Computed values

| crystal | symmetry | system | theory | remark | result |
|---|---|---|---|---|---|
| Hg2Mg2S2SeTe | Cm | - | MACE-MPA-0 (machine-learned potential) | - | transverse speed of sound in a polycrystal 1.669 km/s; elastic Debye temperature 182.2 K |
| CdMo3O12Th | P6_3/m | 300 K | r2SCAN | - | cubic forces at classical thermal displacements percent of harmonic 14 |
| Al2Sr | P4/nmm | - | r2SCAN | - | field gradient Vzz (Sr) 0.37 ×10²¹ V/m²; field gradient's asymmetry (Sr) 0.00; quadrupole coupling size (Sr) 2.73 MHz; highest NQR line (Sr) 0.455 MHz |
| AsCd2P3Si2 | C2 | - | AMSET (on r2SCAN's bands) | - | mobility of electrons in the cell 278.6 cm²/(V s); mobility of holes in the cell 282.7 cm²/(V s) |
| Cu2Fe3 | R-3m | - | r2SCAN | not the ground state | magnetic moment 1.7 μB per atom |
| Ag5La4Pd2 | P2/m | - | r2SCAN | - | mean Bader basin volume (La) 23.3 Å³; mean Bader basin volume (Pd) 23.5 Å³; mean Bader basin volume (Ag) 26.9 Å³ |
| fcc Fe | Fm-3m | (110) surface, ending in Fe over Fe | r2SCAN | - | tensile surface stress averaged over directions 2.3 N/m |
| cubic O3Sc2 | - | vacancy–Zr defect pair (v_Sc–Zr_Sc) | HSE06 | the host may rearrange around Zr_Sc–v_Sc(+1) | transition level above valence band (+1/-2) 1.57 eV; transition level below conduction band (+1/-2) 4.13 eV |
| C5H8BF3N2 | P21/m | - | r2SCAN+rVV10 | - | gap slope with pressure -186 meV/GPa; computed gap slope with log volume 2.62 eV; computed least direct gap slope with log volume 2.60 eV; hydrostatic bulk modulus 14.1 GPa |
| CsGaSe3 | P2_1/c | N at the Se position, Wyckoff position 4e at (0.05, 0.68, 0.86) | r2SCAN+rVV10 with HSE06 band edges | - | transition level above valence band (0/-1) 1.61 eV; transition level below conduction band (0/-1) 1.12 eV |
| LiNpBr6 | R-3 | - | r2SCAN+U | - | mean Bader basin volume (Li) 4.1 Å³; mean Bader basin volume (Np) 18.6 Å³; mean Bader basin volume (Br) 38.2 Å³ |
| Ag2CuSe4Te | I-4 | - | r2SCAN+rVV10 | - | states at the Fermi level per eV per atom of its element (Ag 4d) 0.17; states at the Fermi level per eV per atom of its element (Cu 3d) 0.49; states at the Fermi level per eV per atom of its element (Te 5s) 0.31; states at the Fermi level per eV per atom of its element (Te 5p) 0.061; states at the Fermi level per eV per atom of its element (Se 4p) 0.77 |